Simulation summary

When Ag2SiSe3 (P21/c) is calculated with DFT (r2SCAN), the isochoric heat capacity (50 K) is 68.4 J/(mol K), the isochoric heat capacity (100 K) is 104.4 J/(mol K), the isochoric heat capacity (200 K) is 130.8 J/(mol K), the isochoric heat capacity (298 K) is 139.8 J/(mol K), the isochoric heat capacity (600 K) is 147.0 J/(mol K) and the isochoric heat capacity (1000 K) is 148.8 J/(mol K). When AsBaO6Rh (P312) is calculated with DFT (r2SCAN), the isochoric heat capacity (50 K) is 30.6 J/(mol K), the isochoric heat capacity (100 K) is 68.4 J/(mol K), the isochoric heat capacity (200 K) is 129.6 J/(mol K), the isochoric heat capacity (298 K) is 166.5 J/(mol K), the isochoric heat capacity (600 K) is 206.1 J/(mol K) and the isochoric heat capacity (1000 K) is 217.8 J/(mol K).